Computed values

According to r2SCAN+rVV10, RbBaAs3 (C2/m) has an electrons per atom (filled shells, As 4p) of 3.9 and a band centre from the valence band top (filled shells, As 4p) of -2.78 eV.

According to DFT (r2SCAN), Ta6IrSb (Pm-3) has an energy of formation of -0.27 eV/atom.

According to r2SCAN+rVV10, KZrBi (I4/mmm) has a shear modulus of 17 GPa and a Young's modulus of 43 GPa.

According to r2SCAN+rVV10, P63/mmc AuSn(10-11) on Fm-3m MnO(100) has a shortest distance across of 2.46 Å.

At the r2SCAN+U ΔSCF, scaled to measurement level, BaSi2O2N2 (P2_1/c) shows an estimated energy of Ce³⁺'s lowest 4f-5d absorption of 3.67 eV.

At the DFT (r2SCAN) level, HfZr3As2P2 (P3m1) shows a states at the Fermi level per eV per atom of its element (Hf 5d) of 0.41, a states at the Fermi level per eV per atom of its element (Zr 4d) of 0.47, a states at the Fermi level per eV per atom of its element (As 4s) of 0.005, a states at the Fermi level per eV per atom of its element (As 4p) of 0.043 and a states at the Fermi level per eV per atom of its element (P 3p) of 0.030.

According to DFT (r2SCAN), Sr2LaNbN4 (Pmn2_1) (at 600 K) has a lattice thermal conductivity of 3.5 W/(m K), an isotopically pure lattice thermal conductivity of 3.5 W/(m K), a lattice thermal conductivity in 100 nm grains of 2.7 W/(m K), a lattice thermal diffusivity of 1.8 mm²/s, an isochoric heat capacity of 2.00 MJ/(m³ K) and a heat capacity weighted anharmonic linewidth percent of frequency of 4.1.

At the DFT (r2SCAN) level, LiRhGa2 (Fm-3m) shows a plasma frequency of 7.58 eV, a rms Fermi velocity of 9.31 ×10⁵ m/s and a resistivity times mean free path of 8.17 ×10⁻¹⁶ Ω m².

At the hybrid DFT (HSE06) level, a defect pair of an O atom occupying a F lattice site and H at an interstitial site in fluorite calcium difluoride shows a binding energy (positive if they attract) (between neutral defects) of 5.11 eV.

According to r2SCAN + SOC, positive charge carriers (holes) in RbCdAuS2 (Pcca) has a Seebeck coefficient at 600 K (doping 1e+18 per cm³) of 599 μV/K, a Seebeck coefficient at 600 K (doping 1e+19 per cm³) of 402 μV/K, a Seebeck coefficient at 600 K (doping 1e+20 per cm³) of 215 μV/K and a Seebeck coefficient at 600 K (doping 1e+21 per cm³) of 90 μV/K.

According to DFT (r2SCAN), AsPO5 (C2/c) has a bulk over shear modulus of 1.69, a longitudinal sound speed of 7.63 km/s, a transverse sound speed of 4.39 km/s, a mean sound speed of 4.87 km/s, a Debye temperature of 660 K and a minimum lattice thermal conductivity of 1.9 W/(m K).

At the the Boltzmann equation for a metal (r2SCAN, scaled by Ziman's formula, with PBEsol's spin-orbit correction) level, Ta3Mo (Fm-3m) shows a phonon-limited resistivity at 77 K by Ziman's formula in r2SCAN, with any correction for spin-orbit coupling of 1.92 μΩ cm.